{"compound": "Cs3KLi2P2", "space_group": "Pm", "method": "PBEsol", "unit cell volume [Å³]": 258.2, "number of formula units Z": 1}
{"compound": "PtNi3Al4", "space_group": "Im-3m", "method": "PBEsol", "unit cell volume (16 atoms) [Å³]": 199.8}